| Formula | Symmetry | Functional | Energy above the convex hull [meV per atom] | Energy of cohesion [eV atom⁻¹] | Calculated density [g/cm³] | E_form (SOC) [eV atom⁻¹] |
|---|---|---|---|---|---|---|
| RbYbP4O12 | P21/c | r2SCAN | 0.0 | 5.39 | 4.03 | -2.600 |